First-principles data

Q: What does r²SCAN give for a neutral Ba vacancy in Ba2VN3 (space group Cmce) (site 8f at 0 0.06 0.15, Ba-rich)?
A: The formation energy before geometry optimization is 6.32 eV.

Task: estimate the r²SCAN result for the V(N)× defect in Ti8ON7 (space group Fm-3m) (24d site (0, 0.25, 0.25), N-rich conditions).
Answer: formation energy before geometry optimization 3.44 eV and change in net magnetic moment 0.0 μB

Task: estimate the r2SCAN+rVV10 result for the V(N)× defect in ZnC4N6 (space group Pnma) (N-rich chemical potential, lattice site 4c, frac. coords. [0.16, 0.25, 0.8]).
Answer: formation energy before geometry optimization 3.45 eV and change in net magnetic moment 1 μB

Q: What does r²SCAN give for the V(La)× defect in D03 LaMg3 (La-rich conditions)?
A: The formation energy before geometry optimization is 1.93 eV.

Q: What does r²SCAN give for the V(In)× defect in LaAuIn (space group P-62m) (In-rich conditions)?
A: The formation energy before geometry optimization is 1.95 eV.

Task: estimate the r²SCAN result for the V(O)× defect in TiNb2O7 (space group Cm) (Wyckoff position 2a at (0.5, 0, -0.0), O-rich limit) (remark: Another defect let the crystal relax to a form that is 3 meV per atom lower, so the crystal is unstable at 0 K, and these numbers are for the undistorted form).
Answer: formation energy before geometry optimization 4.53 eV

Q: What does r2SCAN+rVV10 give for the V(O)× defect in brucite (Mg(OH)2) (O-rich conditions)?
A: The formation energy before geometry optimization is 5.96 eV and the change in net magnetic moment is 0.0 μB.

Task: estimate the r²SCAN result for a neutral Al vacancy in Co3GaAl2 (space group P4/mmm) (Al-rich) (remark: ends as Co on Al's site beside a vacancy of Co).
Answer: formation energy before geometry optimization 3.59 eV and change in net magnetic moment 2.2 μB

Q: What does r²SCAN give for the V(S)× defect in Na2Ba2UO2S4 (space group P-1) (2i site at (0.32, 0.66, 0.82), S-rich conditions)?
A: The formation energy before geometry optimization is 3.33 eV and the change in net magnetic moment is 2 μB.

Q: What does r²SCAN give for the V(Y)× defect in YCu2 (space group Imma) (Y-rich conditions)?
A: The formation energy before geometry optimization is 3.17 eV and the change in net magnetic moment is 0.0 μB.

Task: estimate the r2SCAN+rVV10 result for a neutral O vacancy in Se2O5 (space group P21/c) (site 4e at 0.21 0.15 0.04, O-rich).
Answer: formation energy before geometry optimization 0.57 eV and change in net magnetic moment 0.0 μB

Task: estimate the r²SCAN result for a neutral Pt vacancy in Sc4PtCu2Al (space group R-3m) (Pt-rich).
Answer: formation energy before geometry optimization 3.60 eV and change in net magnetic moment 0.0 μB